| compound | symmetry | theory | remark | magnetic moment [μB per formula unit] |
|---|---|---|---|---|
| W5NiSi10P20 | Cmc2_1, No. 36 | r²SCAN+rVV10 | - | 0.00 |
| NaLiCr2S4 | Imma, No. 74 | GGA-PBE | - | 6.0 |
| Lu2Mn2O3Se2 | I4/mmm, No. 139 | HSE | not the ground state | 10.00 |
| cobalt hexafluorozirconate | R-3, No. 148 | PBEsol+U | other calculations of this phase find no net moment | 3.00 |
| ZrFe2Pd9 | P4/mmm, No. 123 | r²SCAN | another spin order may be lower | 9.22 |
| Li2Mg3Ni | P-3m1 | r²SCAN | - | 0.00 |
| CsCo2Bi2 | I4/mmm, No. 139 | r²SCAN | the magnetic order is undecided | 0.00 |
| SrMgZn4P4 | C2/m | GGA-PBEsol | - | 0.00 |